Computed values

KNO2 [Cm], temperature: 300 by self-consistent phonons (a learned potential corrected by r2SCAN, on DFT's structure as the potential relaxed it when warm) → vibrational free energy at 300 K by SCPH in a potential corrected to r2SCAN 22.8 meV per atom, vibrational entropy at 300 K by SCPH in a potential corrected to r2SCAN 114.4 J/(mol K), temperature from which it is stable by SCPH in a potential corrected to r2SCAN 0.0 K, anharmonicity σ, without zero-point motion, at 300 K by SCPH in a potential corrected to r2SCAN 0.52 [measured: KNO2 (rhombic): standard entropy 36.35 cal/(mol K) (298 K)]
gurimite (barium orthovanadate) (Ba3V2O8), temperature: 300 by self-consistent phonons (a learned potential corrected by r2SCAN, on DFT's structure as the potential relaxed it when warm) → vibrational free energy at 300 K by SCPH in a potential corrected to r2SCAN 21.6 meV per atom, vibrational entropy at 300 K by SCPH in a potential corrected to r2SCAN 324 J/(mol K), temperature from which it is stable by SCPH in a potential corrected to r2SCAN 0.0 K, anharmonicity σ, without zero-point motion, at 300 K by SCPH in a potential corrected to r2SCAN 0.21
Sr5As4 [Cmce, No. 64], temperature: 300 by self-consistent phonons (a learned potential corrected by r2SCAN+rVV10, on DFT's structure as the potential relaxed it when warm) → vibrational free energy at 300 K by SCPH in a potential corrected to r2SCAN -47.1 meV per atom, vibrational entropy at 300 K by SCPH in a potential corrected to r2SCAN 367.2 J/(mol K), temperature from which it is stable by SCPH in a potential corrected to r2SCAN 0.0 K, anharmonicity σ, without zero-point motion, at 300 K by SCPH in a potential corrected to r2SCAN 0.21
InZnAgTe3 [Cm, No. 8], temperature: 300 by self-consistent phonons (a learned potential corrected by r2SCAN, on DFT's structure as the potential relaxed it when warm) → vibrational free energy at 300 K by SCPH in a potential corrected to r2SCAN -62.2 meV per atom, vibrational entropy at 300 K by SCPH in a potential corrected to r2SCAN 273.6 J/(mol K), temperature from which it is stable by SCPH in a potential corrected to r2SCAN 0.0 K, anharmonicity σ, without zero-point motion, at 300 K by SCPH in a potential corrected to r2SCAN 0.28
Al2HgSiAs4 [I-4, No. 82], temperature: 300 by self-consistent phonons (a learned potential corrected by r2SCAN+rVV10, on DFT's structure as the potential relaxed it when warm) → vibrational free energy at 300 K by SCPH in a potential corrected to r2SCAN -10.6 meV per atom, vibrational entropy at 300 K by SCPH in a potential corrected to r2SCAN 249.6 J/(mol K), temperature from which it is stable by SCPH in a potential corrected to r2SCAN 0.0 K, anharmonicity σ, without zero-point motion, at 300 K by SCPH in a potential corrected to r2SCAN 0.19
CdMg2Ag2Te4 [P-3m1, No. 164], temperature: 300 by self-consistent phonons (a learned potential corrected by r2SCAN+rVV10, on DFT's structure as the potential relaxed it when warm) → vibrational free energy at 300 K by SCPH in a potential corrected to r2SCAN -60.6 meV per atom, vibrational entropy at 300 K by SCPH in a potential corrected to r2SCAN 403.2 J/(mol K), temperature from which it is stable by SCPH in a potential corrected to r2SCAN 0.0 K, anharmonicity σ, without zero-point motion, at 300 K by SCPH in a potential corrected to r2SCAN 0.38
Al2ZnGeN4 [I-42m, No. 121], temperature: 300 by self-consistent phonons (a learned potential corrected by r2SCAN, on DFT's structure as the potential relaxed it when warm) → vibrational free energy at 300 K by SCPH in a potential corrected to r2SCAN 71.4 meV per atom, vibrational entropy at 300 K by SCPH in a potential corrected to r2SCAN 105.6 J/(mol K), temperature from which it is stable by SCPH in a potential corrected to r2SCAN 0.0 K, anharmonicity σ, without zero-point motion, at 300 K by SCPH in a potential corrected to r2SCAN 0.14
TcReTl2S4 [P1, No. 1], temperature: 300 by self-consistent phonons (a learned potential corrected by r2SCAN+rVV10, on DFT's structure as the potential relaxed it when warm) → vibrational free energy at 300 K by SCPH in a potential corrected to r2SCAN -23.2 meV per atom, vibrational entropy at 300 K by SCPH in a potential corrected to r2SCAN 280.0 J/(mol K), temperature from which it is stable by SCPH in a potential corrected to r2SCAN 0.0 K, anharmonicity σ, without zero-point motion, at 300 K by SCPH in a potential corrected to r2SCAN 0.17